{"formula": "ZnCdO2", "sg": "P3m1, No. 156", "xc": "MACE-MPA-0+D3(BJ) (machine-learned potential)", "unit cell volume [Å³]": 171.1, "number of formula units Z": 3}